At the r2SCAN level, ordered LiTa<sub>0.75</sub>Nb<sub>0.25</sub>O<sub>3</sub> (R3, No. 146) (T = 600 K) shows a cubic forces at classical thermal displacements percent of harmonic of 22, a four phonon percent of heat carrying phonons scattering of 12 and a tunnelling percent of conductivity of 33. At the r²SCAN+rVV10 shifted to the HSE06 gap level, AgK<sub>2</sub>CsO<sub>2</sub> (I4/mmm, No. 139) shows a refractive index at 589 nm (across c) of 1.89 and a refractive index at 589 nm (along c) of 2.11. According to r2SCAN, Pd<sub>2</sub>ScLaGe<sub>2</sub> (P-3m1, No. 164) (remark: metallic, and in good metals electrons carry most of the heat) has a bulk over shear modulus of 2.08, a longitudinal sound speed of 4.84 km/s, a transverse sound speed of 2.62 km/s, a mean sound speed of 2.93 km/s, a Debye temperature of 321 K and a minimum lattice thermal conductivity of 0.76 W/(m K). At the r2SCAN level, Ga<sub>5</sub>CuSc<sub>3</sub> (P-62m, No. 189) shows a states at the Fermi level per eV per atom of its element (Sc 3d) of 0.73, a states at the Fermi level per eV per atom of its element (Cu 3d) of 0.18, a states at the Fermi level per eV per atom of its element (Ga 4s) of 0.093 and a states at the Fermi level per eV per atom of its element (Ga 4p) of 0.23. At the r²SCAN+rVV10 level, an Y(0001) coating on rhombohedral oxyfluoride-structured YOF(0001) (remark: this method failed a lab check: a work of adhesion's change between two substrates) shows a work of separation of 0.84 J/m², a work of adhesion (at most twice the metal's surface energy) of 0.84 J/m² and a contact angle of 108 degrees. According to PBEsol, Mg2Cd2SeTe3 (Fmm2) has a static permittivity of 9.5. According to r2SCAN, ZrSc<sub>3</sub>P<sub>4</sub> (Cmmm, No. 65) has a volume of 18.7 Å³/atom. At the r2SCAN level, Ga<sub>2</sub>Cu<sub>3</sub>CaSb<sub>2</sub>O<sub>12</sub> (Pn-3, No. 201) shows a mean phonon frequency (Ca) of 187 cm-1, a mean phonon frequency (Cu) of 217 cm-1, a mean phonon frequency (Ga) of 228 cm-1, a mean phonon frequency (Sb) of 245 cm-1 and a mean phonon frequency (O) of 460 cm-1. According to r2SCAN, GaTi<sub>7</sub>N<sub>2</sub> (Fm-3m, No. 225) has an electrons per atom (filled shells, Ti 3d) of 2.8, a band centre from the Fermi level (filled shells, Ti 3d) of -1.60 eV, an electrons per atom (filled shells, Ga 4s) of 1.2, a band centre from the Fermi level (filled shells, Ga 4s) of -7.03 eV, an electrons per atom (filled shells, Ga 4p) of 2.8 and a band centre from the Fermi level (filled shells, Ga 4p) of -2.44 eV. At the r²SCAN+rVV10 level, Bi<sub>4</sub>Pd<sub>3</sub>RhSr<sub>2</sub> (P-4m2, No. 115) shows an interband ε2 (0.5 eV) of 72, an interband ε2 (0.75 eV) of 37, an interband ε2 (1 eV) of 29, an interband ε2 (1.25 eV) of 20, an interband ε2 (1.5 eV) of 14 and an interband ε2 (2 eV) of 7.8. According to r²SCAN+U, Mn<sub>8</sub>CaO<sub>16</sub> (Pc, No. 7) has an energy of formation of -2.02 eV/atom. At the r2SCAN level, AuRh<sub>5</sub>Ti<sub>2</sub> (Pbam, No. 55) shows a field gradient Vzz (Ti) of -0.15 ×10²¹ V/m², a field gradient's asymmetry (Ti) of 0.19, a quadrupole coupling size (Ti) of 0.906 MHz and a highest NQR line (Ti) of 0.193 MHz. At the r2SCAN level, Al<sub>2</sub>GaMn (I4/mmm, No. 139) shows a net moment of 0.00 μB/atom. According to HSE06+SOC, holes in BaAgVS4 (P21/m) has a Seebeck coefficient at 600 K (doping 1e+18 per cm³) of 692 μV/K, a Seebeck coefficient at 600 K (doping 1e+19 per cm³) of 494 μV/K, a Seebeck coefficient at 600 K (doping 1e+20 per cm³) of 299 μV/K and a Seebeck coefficient at 600 K (doping 1e+21 per cm³) of 128 μV/K. According to r2SCAN, Sr2Au3ZnSn4 (P-4m2) has a nearest neighbours (Au–Sn) of 2.68 Å, a nearest neighbours (Zn–Sn) of 2.76 Å and a nearest neighbours (Sr–Sn) of 3.51 Å. At the r2SCAN level, Ga<sub>2</sub>V<sub>2</sub>Ti<sub>4</sub>Ge<sub>4</sub>C<sub>3</sub> (Cmc2<sub>1</sub>, No. 36) shows a volume of 13.9 Å³/atom. According to r2SCAN, ordered CaCuAs<sub>0.5</sub>P<sub>0.5</sub> (P-6m2, No. 187) has a nearest neighbours (Cu–As) of 2.36 Å, a nearest neighbours (Cu–P) of 2.36 Å and a nearest neighbours (Ca–Cu) of 3.06 Å. At the r2SCAN level, PdNi<sub>4</sub>V<sub>5</sub> (P4/mmm, No. 123) shows a plasma frequency of 3.74 eV, a rms Fermi velocity of 2.85 ×10⁵ m/s, a resistivity times mean free path of 11.3 ×10⁻¹⁶ Ω m², a lowest plasma frequency of 3.71 eV, a highest plasma frequency of 3.80 eV and a resistivity times mean free path along best axis of 10.6 ×10⁻¹⁶ Ω m². According to r²SCAN+U, PtCu<sub>2</sub>Y<sub>2</sub>Ba<sub>3</sub>O<sub>10</sub> (C2/m, No. 12) (temperature: 300, grain: 50) has a share of the heat-carrying phonons' scattering that is by four-phonon collisions at 300 K by the Boltzmann equation in r2SCAN+U of 7.3 %, a free path beyond which half of the heat is carried at 300 K by the Boltzmann equation in r2SCAN+U of 28.4 nm and a share of the lattice thermal conductivity in r2SCAN+U at 300 K that is left in grains of 50 nm of 64.5 %. At the r²SCAN+U+rVV10 level, CoFr<sub>3</sub>Br<sub>5</sub> (I4/mcm, No. 140) shows a volume of 39.5 Å³/atom. At the r²SCAN+rVV10 level, Fm-3m BaF2(111) on P-3m1 CaMg2As2(0001) shows a work of separation of 1.20 J/m², a shortest distance across of 1.98 Å and an interface dipole of -1.42 eV. According to r²SCAN+U and HSE06, CrYSeO<sub>6</sub> (P-31c, No. 163) has a strongest infrared line of 489 cm-1, a strongest infrared line's intensity of 2949 km/mol, a total infrared intensity of 7028 km/mol and a highest polar longitudinal frequency of 759 cm-1. At the r2SCAN level, AlAgO<sub>2</sub> (P6/mmm, No. 191) shows an energy of formation of -2.00 eV/atom. According to r²SCAN with HSE06 band edges, interstitial Si in delta′-SrSiO3 (P21/c) (in the growth that favours it most) has a formation energy with Fermi level at valence band top (charge +4) of -9.17 eV, a formation energy with Fermi level at valence band top (charge +3) of -5.65 eV, a formation energy with Fermi level at valence band top (charge +2) of -3.42 eV, a formation energy with Fermi level at valence band top (charge +1) of 0.89 eV, a formation energy with Fermi level at valence band top (charge 0) of 5.33 eV and a formation energy with Fermi level at valence band top (charge -1) of 10.13 eV.